Computed values

HfScAs (space group Pmm2, orthorhombic); MS-B86bl (remark: doubtful); energy relative to the composition-weighted average of Sc$_{2}$As and Hf$_{2}$As in their P4/nmm forms 55.90 meV atom⁻¹